Calculated properties

We ran r²SCAN+rVV10 on the (112) surface of Cd2TeSe in P-4m2 (atoms: as cut) and found that its surface ionisation energy I at the semilocal level is 5.12 eV and its semilocal electron affinity χ = E_vac − EC is 4.14 eV.
When a (10-10) slab of wurtzite beryllium telluride in P63mc is calculated with r²SCAN, the surface ionisation energy I at the semilocal level is 5.33 eV and the semilocal electron affinity χ = E_vac − EC is 2.76 eV.
We ran r²SCAN+rVV10 on a (100) slab of strontium neodymium gallium oxide SrNdGaO4 in Pna21 (against: CdTe) (remark: 4f levels left out) and found that its surface ionisation energy I at the semilocal level is 4.73 eV and its semilocal electron affinity χ = E_vac − EC is 0.36 eV.
When a (102) slab of LiBaTeF in P4/nmm (against: InP) is calculated with r²SCAN+rVV10, the surface ionisation energy I at the semilocal level is 4.55 eV and the semilocal electron affinity χ = E_vac − EC is 1.51 eV.